Computed values

Task: estimate the MVS result for SnGeO3 in R-3.
Answer: median energy of optical excitations 7.868 eV